At the r²SCAN level, YNi₂B₂ (Fddd) shows a longest distance from Y to its first shell of neighbours of 3.556 Å.
According to r²SCAN, Ba₂MgPd₃Sn₄ (P-4m2) has a calculated band gap of 0.00 eV.
According to MVS, the (001) surface of RbO4I (I41/a) (9.7 Å film) has a surface ionization energy of 8.26 eV.
According to r²SCAN+U, the random-alloy phase of BiAl₀.₂₅Fe₀.₇₅O₃ (R3c) has a mean sizes of spin moments in atomic spheres (Fe) of 3.89 μB and a mean sizes of spin moments in atomic spheres (O) of 0.06 μB.
According to r²SCAN, Ho₅NiPb₃ (P6₃/mcm) has a states at Fermi level with spin-orbit coupling of 0.75 per eV per atom.
At the r²SCAN+SOC level, electrons in CdGa2SnAs4 (I-42m) (remark: The undoped crystal's own electrons and holes change the coefficient by 10 μV/K or more up to 10¹⁸ per cm³ at 600 K and up to 10¹⁸ at 900 K, and the second set's often at heavier doping and lower temperature too. Those values hang on the gap, and on giving electrons and holes the same relaxation time. r2SCAN usually makes a gap too narrow. HSE06 gives these bands a gap of 0.57 eV) shows a Seebeck coefficient at 900 K (doping 1e+18 per cm³) of -124 μV/K and a Seebeck coefficient at 900 K (doping 1e+19 per cm³) of -111 μV/K.
According to r²SCAN+U, Mg2InMoO6 (P1) has an energy above hull of 52 meV/atom and a density of 5.31 g/cm³.
At the r²SCAN+rVV10 level, the cubic YPt₃(100)/monoclinic yttrium disilicate (110) interface (remark: this method failed a lab check: work of separation) shows a work of separation of 1.28 J/m².
At the r²SCAN level, YNiIr₂Si₂ (Imma) shows a field gradient Vzz (Si) of -3.38 ×10²¹ V/m² and a field gradient's asymmetry (Si) of 0.88.
According to GGA-PBEsol, Ba₂FeF₆ (I4/mmm) has a volume of 15.1 Å³ per atom.
According to HSE, AgPd₂S₃ (P-3m1) has a calculated least direct gap of 0.78 eV, a calculated band gap with spin-orbit coupling of 0.53 eV and a calculated least direct gap with spin-orbit coupling of 0.78 eV.
At the r²SCAN level, dysprosium vanadate (I4₁/a) shows a highest polar longitudinal frequency of 920 cm-1.
At the r²SCAN level, Mg₁₇PtAl₁₁ (Cm) shows an elastic constant (C11) of 108 GPa, an elastic constant (C12) of 30.8 GPa, an elastic constant (C13) of 36.4 GPa, an elastic constant (C22) of 90.2 GPa, an elastic constant (C23) of 52.5 GPa and an elastic constant (C33) of 84.8 GPa.
At the GGA-PBEsol level, ZrTiCo2Cu2In2 (P-4m2) (-1.6% biaxial strain in the (110) plane) shows a lowest optical phonon at the zone centre (negative if imaginary) of 49.01 cm⁻¹.
According to LDA+U, CaMn₂O₈ (P-3m1) has a calculated smallest direct gap of 1.520 eV.
At the the RPA on a reaction (on r²SCAN's orbitals, with some energies from r²SCAN) level, LaMnRhSi₂ (I-4m2) (remark: with the correction of another form of a product) shows an energy to give off solid Mn by the RPA of 0.40 eV per Mn atom.